{"compound": "monoclinic Lu₄N₂O₃", "space_group": "C2/m", "method": "GGA-PBEsol", "volume of the conventional unit cell (Z = 2) [Å³]": 257.0}
{"compound": "tetragonal ZrAuAg", "space_group": "I4mm", "method": "GGA-PBEsol", "volume of the conventional unit cell [Å³]": 109.5, "number of atoms in the cell": 6, "volume per atom [Å³]": 18.25}
{"compound": "rhombohedral Rb₄CrPtF₁₂", "space_group": "R3̄m", "method": "GGA-PBE", "volume of the conventional unit cell (hexagonal axes) [Å³]": 1021, "number of atoms in the cell": 54}
{"compound": "trigonal LaNiO₆Cl", "space_group": "P312", "method": "HSE", "remark": "not the ground state", "volume of the conventional unit cell [Å³]": 106.0, "number of atoms in the cell": 9}
{"compound": "orthorhombic Ba₂PdO₄", "space_group": "Cmmm", "method": "vdW-DF3-opt2", "volume of the conventional unit cell [Å³]": 275.3, "number of atoms in the cell": 14}
{"compound": "orthorhombic CuZr", "space_group": "Cmcm", "method": "EAM (force field)", "remark": "doubtful: it relaxed to a cell whose proportions differ from the given one's by over 8%", "volume of the conventional unit cell (8 atoms) [Å³]": 130.4}
{"compound": "monoclinic GaAlF₄", "space_group": "C2/c", "method": "r2SCAN+rVV10", "volume of the conventional unit cell [Å³]": 293.8, "number of formula units Z": 4, "volume per atom [Å³]": 12.24}
{"compound": "face-centered cubic Ba", "method": "rev-vdW-DF2", "volume of the conventional unit cell (4 atoms) [Å³]": 238.2}
{"compound": "rhombohedral AcGaO₃", "space_group": "R3̄c", "method": "HSE", "volume of the conventional unit cell (hexagonal axes) [Å³]": 367.5, "number of formula units Z": 6}
{"compound": "cubic Ru₂FeSi", "space_group": "Fm3̄m", "method": "r²SCAN", "volume of the conventional unit cell [Å³]": 202.6, "number of formula units Z": 4}
{"compound": "tetragonal CmTeCl", "space_group": "P4/nmm", "method": "r2SCAN+rVV10", "volume of the conventional unit cell [Å³]": 157.8, "number of atoms in the cell": 6, "volume per atom [Å³]": 26.30}
{"compound": "Zn5Cu3", "space_group": "P4/mmm", "method": "r²SCAN", "volume of the conventional unit cell (Z = 1) [Å³]": 102.5}
{"compound": "orthorhombic K₂CdGeSe₂S₂", "space_group": "Fmm2", "method": "r2SCANh", "volume of the conventional unit cell [Å³]": 840.0, "number of atoms in the cell": 32}
{"compound": "tetragonal CO₂", "space_group": "P4₂/mnm", "method": "r2SCAN+D4", "volume of the conventional unit cell (Z = 2) [Å³]": 81.26}
{"compound": "monoclinic CoPdSi₂", "space_group": "P2₁", "method": "PET-OMat-S (machine-learned potential)", "volume of the conventional unit cell (Z = 2) [Å³]": 100.7}
{"compound": "GaIn3N4", "space_group": "P3m1", "method": "PET-MAD-S 1.6 (machine-learned potential)", "volume of the conventional unit cell [Å³]": 116.1, "number of atoms in the cell": 8, "volume per atom [Å³]": 14.51}